cubic GeC7 in P-43m | PBE | volume of the unit cell: 58.11 Å³ | number of formula units Z: 1 | volume per atom: 7.263 Å³